Simulation summary

Within r2SCAN with HSE06 band edges, a Rh vacancy defect (Vac$_{\mathrm{Rh}}$) in cubic RhNbGe (F$\bar{4}$3m, No. 216) (at the defect's most favorable μ limit) is found to have a formation energy with Fermi level at valence band top (charge +1) of 1.20 eV and a formation energy with Fermi level at valence band top (charge 0) of 2.51 eV.
ScCoGe (P-62m) was studied in r2SCAN, where its magnetisation equals 0.094 T and its spin polarisation at Fermi level equals 1 %.
Within r2SCAN, orthorhombic ThSeF$_{2}$ (Pmmn, No. 59) is found to have a transverse speed of sound in a polycrystal of 2.363 km/s and an elastic Debye temperature of 304.4 K.
trigonal TlRbS (P3m1, No. 156) was studied in r2SCAN+rVV10, where its energy above hull equals 45 meV/atom, its cohesive energy equals 2.93 eV/atom, its density equals 5.36 g/cm³ and its formation energy with spin-orbit coupling equals -0.816 eV/atom.